Simulation summary

Q: What does r2SCAN with HSE06 band edges give for a Te vacancy (V_Te) in Zn₂TeS (No. 8) (2a site (0.43, 0, 0.79), most favorable growth conditions for the defect) (remark: further charges may be stable)?
A: The formation energy with Fermi level at valence band top (charge +2) is 0.41 eV and the formation energy with Fermi level at valence band top (charge 0) is 2.19 eV.

Q: What does r2SCAN with HSE06 band edges give for Mg on In's site in In2S3 (R-3c) (in the growth that favours it most)?
A: The formation energy with Fermi level at valence band top (charge -1) is 1.85 eV.